Computed values

formula	space group	system	functional	remark	result
monoclinic UMg3Y2N6	C2/m, no. 12	-	r2SCAN	-	VB1–VB2 splitting 0.04 eV
rhombohedral Zr2HfN4	R-3m, no. 166	-	r2SCAN	-	crystal density 8.09 g/cm³; decomposition energy (negative if stable) 67 meV per atom; crystal binding energy relative to isolated atoms 7.03 eV/atom
trigonal PtAgCsF6	P312, no. 149	-	rSCAN	-	average electron effective mass 3.69 m_0
monoclinic VTl2Br4Cl2	C2/m, no. 12	-	r2SCAN+U+rVV10	-	mean local plus induced spin moment per V atom 1 μ_B
monoclinic Pd2RuY8	C2/m, no. 12	-	r2SCAN	-	distance between the nearest yttrium and palladium atoms 2.77 Å; distance between the nearest yttrium and ruthenium atoms 2.90 Å
AgZn2GaTe4	I-42m	-	PBEsol	without LO-TO splitting	maximum zone-center phonon frequency (no LO-TO splitting) 205 cm^-1
GdNi5	P6/mmm	(20-21) surface	r2SCAN	-	surface energy γ 2.07 J/m2
half-Heusler NiScSb	-	-	r2SCAN+rVV10	-	E_form -0.99 eV/atom